Simulation summary

Formula, Space group, System, Method, Remark, Result
LiZnP (110) (F-43m) covered by ZrAl3 (101) (I4/mmm), -, -, r²SCAN+rVV10 with HSE06 band edges, this method failed a lab check: a barrier's change between two metals on one substrate, electron barrier 0.783 eV; hole barrier 1.07 eV
strontium nickel copper silicide (SrNiCuSi), P-6m2, -, DFT (PBEsol), -, lowest optical phonon at the zone centre (negative if imaginary) 49.46 cm⁻¹; resistivity from phonons at 300 K (in the basal plane) 9.154 μΩ cm; resistivity from phonons at 300 K (along c) 92.26 μΩ cm; electron-phonon coupling constant λ 0.277; electrons' mean free path at 300 K 9.892 nm
SrSn2Cl6·5H2O, C2/c, Er on Sn's site, r²SCAN+rVV10 with HSE06 band edges, -, zero phonon line (hole capture at charge -1) 2.93 eV; relaxation energy (hole capture at charge -1) 0.80 eV; mean phonon energy (hole capture at charge -1) 44 meV; classical barrier to nonradiative capture (hole capture at charge -1) 1.43 eV; emission peak if radiative (hole capture at charge -1) 2.13 eV; emission width at 300 K (hole capture at charge -1) 0.53 eV
SrWON2, P1, "S on N's site, site 1a at 0.26 0.71 0.74, in equilibrium with the phases into which the crystal would decompose", r²SCAN with HSE06 band edges, further charges may be stable, formation energy with Fermi level at valence band top (charge +1) 1.63 eV; formation energy with Fermi level at valence band top (charge 0) 2.89 eV; formation energy with Fermi level at valence band top (charge -1) 4.04 eV
lead hafnium oxide (PbHfO4), P2/c, -, r2SCAN meta-GGA, -, density 9.57 g/cm³; energy above competing phases 27 meV/atom; cohesive energy 5.78 eV/atom
ordered Ge2.5Si1.5C, Imm2, -, DFT-LDA, -, volume 16 Å³/atom
zinc-blende gallium phosphide, F-43m, complex of Cd at the Ga position and Te at the P position, HSE06 hybrid DFT, -, binding energy (positive if they attract) (Fermi level at the valence band's top) 0.49 eV; binding energy (positive if they attract) (Fermi level at mid-gap) 0.49 eV; binding energy (positive if they attract) (Fermi level at the conduction band's bottom) 0.49 eV; binding energy (positive if they attract) (between neutral defects) 2.73 eV
magnesium cadmium zinc oxide (MgCd2ZnO4), Cmmm, -, MACE-MPA-0 (machine-learned potential), -, bulk modulus 113 GPa
SrCaCu intermetallic, Cmcm, -, r2SCAN meta-GGA, -, formation energy -0.1 eV/atom
SrAu2InAl intermetallic, I-4m2, -, r2SCAN meta-GGA, -, plasma frequency 5.88 eV; rms Fermi velocity 7.85 ×10⁵ m/s; resistivity times mean free path 11.9 ×10⁻¹⁶ Ω m²; lowest plasma frequency 4.94 eV; highest plasma frequency 6.29 eV; resistivity times mean free path along best axis 10.3 ×10⁻¹⁶ Ω m²
silver nickel fluoride (Ag3NiF7), C2/m, -, r²SCAN+U, -, energy above hull 55 meV/atom; density 5.80 g/cm³
MoOF, Pmn21, -, r²SCAN+U, -, "gain of the lowest order found, collinear or not, over the try's own 0.0 meV per magnetic atom; gain of a non-collinear order with the crystal held 0.0 meV per magnetic atom; gain of a non-collinear order over the lowest collinear one 0.0 meV per magnetic atom; gain of a non-coplanar order over the lowest flat or collinear one 0.0 meV per magnetic atom; lead of the lowest order, collinear or not, over parallel spins 37 meV per magnetic atom; magnetisation with spins free to turn 0.00 T"
magnesium fluorosulfate, P-3, -, r²SCAN+rVV10, -, shear modulus 18.6 GPa; Young's modulus 43.8 GPa; Poisson ratio 0.18; density 2.58 g/cm³; hydrostatic bulk modulus 22.2 GPa; universal anisotropy index 1.7
FeInF6, R-3, -, r²SCAN+U, -, bulk over shear modulus 0.80; longitudinal sound speed 3.78 km/s; transverse sound speed 2.58 km/s; mean sound speed 2.82 km/s; Debye temperature 351 K; minimum lattice thermal conductivity 0.87 W/(m K)
Mg3Ir2RhSn3, P-62m, "neutral Sn vacancy, 27-atom cell", optB88-vdW, -, density of states within about 0.4 eV of the Fermi level 0.482 states/eV per atom
indium aluminum antimonide (In2AlSb3), C2221, -, HSE06 hybrid DFT, -, theoretical band gap 0.9 eV
LaCu2Si3, P6/mmm, -, DFT (PBEsol), -, density of states within about 0.2 eV of the Fermi level 0.305 states/eV per atom; shear modulus (Hill average) 48.22 GPa; Young's modulus (Hill average) 127.1 GPa; elastic constant C11 166.8 GPa; elastic constant C12 92.43 GPa; elastic constant C13 76.81 GPa
rubidium potassium cobalt oxide (RbK2CoO4), I-42m, -, HSE06 hybrid DFT, -, sizes of the largest moments within atomic spheres (Co) 2.42 μB; sizes of the largest moments within atomic spheres (O) 0.29 μB
HfZr2Pd5 intermetallic, Pbam, -, r2SCAN meta-GGA, -, "electrons per atom (filled shells, Hf 5d) 2.8; band centre from the Fermi level (filled shells, Hf 5d) -2.91 eV; electrons per atom (filled shells, Zr 4d) 2.9; band centre from the Fermi level (filled shells, Zr 4d) -2.82 eV; electrons per atom (filled shells, Pd 4d) 9.2; band centre from the Fermi level (filled shells, Pd 4d) -3.77 eV"
dysprosium oxyfluoride, R-3m, H interstitial, DD-RSH-CAM, 4f levels left out, transition level above valence band (+1/-1) 5.21 eV; transition level below conduction band (+1/-1) 3.28 eV
scandium platinum fluoride (ScPtF6), P-1, -, HSE06 hybrid DFT, -, lowest optical phonon at the zone centre (negative if imaginary) 75.63 cm⁻¹
ytterbium rhenium oxide (Yb3Re2O10), C2/m, -, HSE06 hybrid DFT, -, theoretical band gap 0.7 eV
Sr2In7 intermetallic, P-3m1, -, r2SCAN meta-GGA, -, absorption of a small sphere in water (400 to 700 nm) 14 μm²/μm³; absorption of a small sphere in water (700 to 1350 nm) 3.3 μm²/μm³
barium rhodium gallium germanide (BaRh2GaGe), I4mm, -, r2SCAN meta-GGA, -, unscreened plasma energy of free electrons 3.78 eV; least unscreened plasma energy over polarisations 3.16 eV; lowest plasmon 12.11 eV; sunlight absorbed by an opaque piece 48 %; daylight through a 10 nm film 29 %; width of hyperbolic range 0.00 eV
LuPtIn, P-62m, -, r2SCAN meta-GGA, -, states at the Fermi level 0.67 per eV per atom
lanthanum palladium gold carbide (La6PdAu2C), P21/c, -, r2SCAN meta-GGA, -, mean Bader charge (La) 1.27 e; mean Bader charge (Pd) -1.56 e; mean Bader charge (Au) -2.00 e; mean Bader charge (C) -2.05 e
yttrium bismuth oxide (Y3BiO7), Cmcm, -, r2SCAN meta-GGA, -, "rms displacement at 298 K (Y, a) 0.075 Å; rms displacement at 298 K (Y, b) 0.069 Å; rms displacement at 298 K (Y, c) 0.069 Å; rms displacement at 298 K (Bi, a) 0.056 Å; rms displacement at 298 K (Bi, b) 0.053 Å; rms displacement at 298 K (Bi, c) 0.053 Å"
SrS2 (112) (I4/mcm) on top of BaZrO3 (110) (Pm-3m), -, -, r²SCAN+rVV10, -, work of separation 1.54 J/m²; shortest distance across 2.54 Å; interface dipole 0.32 eV
chromium ruthenium sulfide (Cr2RuS5), P-1, -, r²SCAN+rVV10, -, energy above competing phases 56 meV/atom
ordered Hf0.875Zr0.125O2, P1, -, r²SCAN shifted to the HSE06 gap, -, refractive index at 589 nm (perpendicular to the ab plane) 2.11; refractive index at 589 nm (at 43° from a) 2.12; refractive index at 589 nm (at 44° from b) 2.17
CaRhIrSn2 intermetallic, P4/nmm, "(1 0 0) facet, 8.8 Å thick layer", DFT (PBEsol), -, surface energy 1.1 J/m2
SrMgCu10 intermetallic, Pmmm, -, r2SCAN meta-GGA, -, plasma frequency 5.46 eV; rms Fermi velocity 7.38 ×10⁵ m/s; resistivity times mean free path 12.8 ×10⁻¹⁶ Ω m²; lowest plasma frequency 4.77 eV; highest plasma frequency 6.47 eV; resistivity times mean free path along best axis 9.65 ×10⁻¹⁶ Ω m²